Computed values

| crystal | symmetry | functional | result |
|---|---|---|---|
| ZrC | P-6m2 | r2SCAN | unit-cell volume 27.19 Å³; number of formula units Z 1; volume per atom 13.59 Å³ |
| LaRh2PdB | P4/mmm | MACE-MPA-0 (machine-learned potential) | unit-cell volume (Z = 1) 79.81 Å³ |